## Cr2 Li2 N8 O1 Sr6 [P-1], conduction electrons
HSE06 + SOC results
maximum PF/τ at 300 K: 7.7 ×10¹⁰ W/(m K² s)
maximum PF/τ at 600 K: 18 ×10¹⁰ W/(m K² s)
maximum PF/τ at 900 K: 24 ×10¹⁰ W/(m K² s)

## monoclinic vanadium dioxide [P2<sub>1</sub>/c], spin-paired calculation
r²SCAN results
calculated energy gap: 0.33 eV
measured: VO2 (P21/c): band gap = 0.6 eV

## Mn1 O1 P1 Si1 [Pmc2<sub>1</sub>]
r²SCAN results
ΔE<sub>f</sub>: -1.07 eV/atom

## MnNi2InN [P4/mmm]
r²SCAN results
mean atoms-in-molecules (AIM) basin volume for Mn: 10.5 Å³
mean atoms-in-molecules (AIM) basin volume for Ni: 11.6 Å³
mean atoms-in-molecules (AIM) basin volume for In: 17.4 Å³
mean atoms-in-molecules (AIM) basin volume for N: 8.8 Å³

## Ca5 N6 Si2 [C2/c], at a temperature of 300 K
r²SCAN results
intragrain lattice thermal conductivity along a for a grain size of 100 nm: 2.5 W/m-K
lattice thermal conductivity along the b axis within a single 100 nm grain: 1.9 W/m-K
intragrain lattice thermal conductivity along c for a grain size of 100 nm: 2.0 W/m-K

## Fe2 Na2 O1 Se2 [I4/mmm]
GGA-PBEsol results
remark: without LO-TO splitting
highest-frequency Γ mode without LO–TO splitting: 460 cm-1

## In3NbS6 [I-4m2]
r²SCAN+rVV10 results
remark: the magnetic order is undecided
largest site-resolved magnetic moment: 0.28 μB
magnetization: 0.00 T
modulus of the electron spin polarization P(E<sub>F</sub>): 0.00 %
ferromagnetic stabilization energy relative to the lowest competing magnetic order: -2 meV per magnetic atom

## Cl6 Ga1 K1 Tl2 [P-3m1]
r²SCAN+rVV10 shifted to the HSE06 gap results
long-wavelength refractive index: 1.77
optical permittivity ε<sub>opt</sub>: 3.15
refractive index n (λ = 589 nm): 1.81
static electronic birefringence: 0.024
birefringence at 589 nm: 0.029
V<sub>d</sub>: 31